* spinel zinc rhodium oxide, substitutional In on the Zn site: r2SCAN with HSE06 band edges (remark: further charges may be stable) number of unpaired electrons in the +1 charge state 0.00, number of unpaired electrons in the 0 charge state 1
* C10H18O10Sr (space group #2): r2SCAN+rVV10 mean Bader effective charge QB of Sr 1.71 e, mean Bader effective charge QB of H 0.24 e, mean Bader effective charge QB of C 0.68 e, mean Bader effective charge QB of O -1.28 e
* Mg3CrH8 (space group P212121): hybrid DFT (HSE06) calculated band-gap energy 3.3 eV
* Sm3Cu4Ge4 (space group #71): DFT (r2SCAN) ε2^inter(0.5 eV) 32, ε2^inter(0.75 eV) 20, ε2^inter(1 eV) 15, ε2^inter(1.25 eV) 14, ε2^inter(1.5 eV) 24, ε2^inter(2 eV) 16
* serrabrancaite (MnPO4·H2O), (010) surface, terminated by 2 O, with 2 H and P beneath, from the bulk band edges: r2SCAN+U surface ionization potential (IP) 8.1 eV
* TlPdGaF6 (space group #149): DFT (r2SCAN) magnetic moment 0.0 μ_B/atom
* HfNiIr2 (space group #123): DFT (r2SCAN) (Vxx − Vyy)/Vzz at the Hf site 0.00, EFG Vzz (Ni) 1.71 ×10²¹ V/m², (Vxx − Vyy)/Vzz at the Ni site 0.00
* cubic Pd (100) on orthorhombic MoP2 (010), lattice match 2: r2SCAN+rVV10 work of separation 3.44 J/m2, shortest film–substrate distance 2.23 Å, work function difference (film minus the substrate) 0.312 eV
* Mg2Sb2S4BrCl (space group #8): DFT (r2SCAN) static dielectric constant 19
* In2Al4P3As3 (space group #156): hybrid DFT (HSE06) average electron effective mass 0.35 m0
* Sc2HfNi4Ge4 (space group #71): DFT (r2SCAN) ε2^inter(3 eV) 14, ε2^inter(5 eV) 10
* ZrNiAuAl (space group #186): DFT (r2SCAN) modulus of rigidity (G) 69.7 GPa, modulus of elasticity in tension 182 GPa, lateral contraction ratio ν 0.31, ρ_calc 9.45 g/cc, bulk modulus B 157 GPa, universal anisotropy factor AU 0.04
* CdZn4S3Te2 (space group R3m), -1.5% biaxial strain in the (11-20) plane: DFT (PBEsol) volume per atom 23 Å^3/atom
* SrRh4Si3 (space group #123), neutral native Sr interstitial, 32-atom cell: HISS near-Fermi-level density of states (DOS, window half-width ≈ 0.4 eV) 0.328 states/eV per atom
* tetragonal barium tungstate: PBE0 calculated band-gap energy 7.0 eV
* TaMnCo2 (space group #123), spins up-up-down: BLYP (remark: doubtful: it includes the strain energy of another functional's geometry) energy relative to the solution from a ferromagnetic initial guess 53.84 meV per Mn atom
* Mn2Pt9In (space group P4/mmm): DFT (r2SCAN) magnitude of CQ(In) 26.7 MHz, highest-frequency In NQR line 4.44 MHz
* HfGa3Al2 (space group #65): DFT (r2SCAN) D(EF) with spin-orbit interaction 0.40 per eV per atom
* La2Mn5B4 (space group #69): DFT (r2SCAN) near-Fermi-level density of states (DOS, window half-width ≈ 0.4 eV) 0.557 states/eV per atom, electron spin polarization in an energy window around EF -30.03 %, maximum local spin moment 3.213 Bohr magnetons
* Y8IrIn2 (space group #12): DFT (r2SCAN) occupation n_5p per In atom 2.6, In 5p-band center vs. EF (occupied states) -1.74 eV
* HfO2 (hafnia) (space group #29), positive charge carriers (holes): PBEsol on HSE06 bands with spin–orbit coupling conductivity effective mass along a at 300 K 1.1 m0, conductivity effective mass along b at 300 K 5.5 m0, m*_cond (∥ c, 300 K) 2.6 m0
* Sc3VRu4 (space group #123), (110) surface, 4.4 Å film: r2SCAN+SOC (remark: doubtful: it includes the strain energy of another functional's geometry) E_surf 2.1 J/m2
* Na3AlF6 (space group P21/c): DFT (r2SCAN) second-order elastic constant C46 -3.5 GPa
* Sr2Pd3GaSi4 (space group #115): DFT (r2SCAN) ε2^inter(3 eV) 6.5, ε2^inter(5 eV) 7.4
* Zr6CI12 (space group #148): Boltzmann equation in r2SCAN proportion of κL due to wave-like phonon tunnelling at 300 K (Boltzmann equation, r2SCAN) 12.33 %, lattice thermal conductivity anisotropy κ_max/κ_min at 300 K (r2SCAN) 1.5, lowest directional κL at 300 K (r2SCAN) 0.37 W/m-K, average frequency-normalised phonon broadening at 300 K at the r2SCAN level 1.8 %, directionally averaged lattice thermal conductivity κL at 300 K from the r2SCAN phonon BTE 0.49 W/m-K
* BaCu2Sb4 (space group #70): r2SCAN+rVV10 reflectance at 450 nm 45 %, reflectance at 550 nm 47 %, reflectance at 633 nm 44 %, reflectance at 650 nm 44 %
* Ta (110) on a TiSi2 (010) (C49 structure) substrate: r2SCAN+rVV10 separation between the metal and substrate slabs 1.91 Å
* LN-type zinc metastannate: at 0 K, r2SCAN largest clamped electro-optic coefficient 2.24 pm/V, n³r^S/ε in the optimum orientation (ε ∥ applied field) 1.05 pm/V, largest n³r at constant strain 20.5 pm/V
* Fe5Ni6Al (space group #71), -0.75% uniaxial strain along [001]: PBEsol+DMFT long-time d-shell moment in the paramagnet (maximum over sites) 2.139 Bohr magnetons, largest equal-time local magnetic moment of any d shell 2.531 Bohr magnetons
* BaSr3Ir (space group Pmn21): r2SCAN+rVV10 g(EF) 0.65 per eV per atom
* ZnSiF6 (zinc fluorosilicate) (space group #148): DFT (r2SCAN) band-gap shift per unit pressure 30.8 meV/GPa, calculated bandgap volume deformation potential αV -1.07 eV, calculated dE_g^dir/d ln V -2.05 eV, bulk modulus B 34.7 GPa
* radtkeite (Hg3S2ICl): r2SCAN+rVV10 enthalpy of formation -0.4 eV atom⁻¹